{"compound": "Ta2Co3Au2 intermetallic", "space_group": "R-3m", "method": "DFT-r2SCAN", "average interband ε₂ between 800 and 2500 nm": 40}
{"compound": "Y3Rh9GeB2", "space_group": "P-3m1", "method": "DFT-r2SCAN", "worst-axis ρ0λ [×10⁻¹⁶ Ω m²]": 29.0, "spin polarization of the current [%]": -43}
{"compound": "Nb6SnSe (niobium tin selenide)", "space_group": "Pmma", "method": "DFT-r2SCAN", "volume per atom [Å3/atom]": 19}
{"compound": "stishovite (silica)", "space_group": "P4_2/mnm", "method": "DFT-r2SCAN", "bulk modulus B [GPa]": 310, "experiment": "bulk modulus 300 GPa (stishovite (rutile), piston displacement)"}
{"compound": "B3 beryllium selenide", "method": "G0W0 with spin-orbit coupling", "computed E_gap [eV]": 4.1, "experiment": "band gap 4.3 eV (adamantine, 300 K)"}
{"compound": "CuAgV2O6 (copper silver vanadium oxide)", "space_group": "Immm", "method": "DFT-r2SCAN", "volume per atom [Å3/atom]": 10}
{"compound": "MgPd2Cu intermetallic", "system": "(110)-cut slab, about 11 Å thick, with Al for the outermost Cu", "method": "DFT-PBEsol", "average DOS within approximately ±0.2 eV of the Fermi level [states/eV per atom]": 0.370}
{"compound": "ZrPd3Si2 (zirconium palladium silicide)", "space_group": "P6/mmm", "method": "DFT-HSE06", "average DOS within approximately ±0.2 eV of the Fermi level [states/eV per atom]": 0.781, "G_Hill [GPa]": 53.18, "VRH-averaged elastic modulus E [GPa]": 144.6, "single-crystal elastic constant C11 [GPa]": 211.1, "single-crystal elastic constant C12 [GPa]": 128.1, "single-crystal elastic constant C13 [GPa]": 146.5}
{"compound": "Ce3Ga4Cl (cerium gallium chloride)", "space_group": "I4/mcm", "system": "(110) face, terminated by half a plane of Ce2Cl2, with Ce beneath", "method": "DFT-r2SCAN", "vacuum work function [eV]": 2.7}
{"compound": "Pm-3m SrMnO3(111) on Cmc21 Si2N2O(110)", "method": "r2SCAN+rVV10 with HSE06 band edges", "VBO (film relative to the substrate) [eV]": -0.198, "CBO (film relative to the substrate) [eV]": -4.90}
{"compound": "MgRuSn4", "space_group": "I4/mcm", "system": "(001) surface, ending in half a plane of Mg over 2 Sn", "method": "DFT-r2SCAN", "surface energy [J/m2]": 0.8}
{"compound": "In2V3Cl8 (indium vanadium chloride)", "space_group": "P6_3/mmc", "method": "r2SCAN+rVV10", "decomposition energy ΔEd (compound minus competing phases) [meV/atom]": 51}
{"compound": "Na4CuAuAs2 (sodium copper gold arsenide)", "space_group": "C2/m", "method": "DFT-r2SCAN", "volume per atom [Å3/atom]": 21}
{"compound": "Cd6SeTe5", "space_group": "P-4m2", "method": "DFT-r2SCAN", "minimum optical phonon frequency ω_min at the Γ point (imaginary modes negative) [cm^-1]": 26.83}
{"compound": "C10H12O8", "space_group": "P-1", "method": "HSE06+BSE", "binding energy of the first direct exciton [eV]": 2.636, "spectral position of the lowest-energy bright exciton [eV]": 2.881}
{"compound": "Sr4AlNbO8 (strontium aluminum niobium oxide)", "space_group": "P2_1/c", "system": "H interstitial defect (H_i), in the growth that favours it most", "method": "r2SCAN with HSE06 band edges", "ΔHf (EF = E_VBM + Eg/2) [eV]": 0.18}
{"compound": "CrRu6Al5 intermetallic", "space_group": "Cmmm", "method": "DFT-r2SCAN", "second-order elastic constant C44 [GPa]": 120, "second-order elastic constant C55 [GPa]": 126, "second-order elastic constant C66 [GPa]": 114}
{"compound": "Mn3TiSe6", "space_group": "R3", "method": "DFT-HSE06", "computed band gap in one spin channel [eV]": 1.68}
{"compound": "CrSnSe3 (chromium tin selenide)", "space_group": "P2_1/m", "method": "r2SCAN+rVV10", "remark": "without LO-TO splitting", "highest phonon wavenumber at q = 0 (without LO–TO splitting) [cm^-1]": 263}
{"compound": "Sr2AgGe2 (strontium silver germanide)", "space_group": "C2/m", "method": "DFT-r2SCAN", "real relative permittivity (n² − k²) at 633 nm": 7.1, "dielectric loss factor ε″ at 633 nm wavelength": 11}
{"compound": "body-centered cubic vanadium", "method": "PBE0", "cell length a [Å]": 2.981, "experiment": "a = 3.04 Å (bcc)"}
{"compound": "KNa2SbBr6", "space_group": "R3", "method": "r2SCAN+rVV10", "average net Bader charge per K atom [e]": 0.85, "average net Bader charge per Na atom [e]": 0.87, "average net Bader charge per Sb atom [e]": 1.46, "average net Bader charge per Br atom [e]": -0.68}
{"compound": "Ca3P3N7", "space_group": "P2/c", "method": "DFT-r2SCAN", "average Bader volume of Ca [Å^3]": 12.7, "average Bader volume of P [Å^3]": 3.3, "average Bader volume of N [Å^3]": 16.1}
{"compound": "Y2Ru12Si7 (yttrium ruthenium silicide)", "space_group": "P-6", "method": "DFT-r2SCAN", "imaginary part of the interband dielectric function at 3 eV": 15, "imaginary part of the interband dielectric function at 5 eV": 8.4}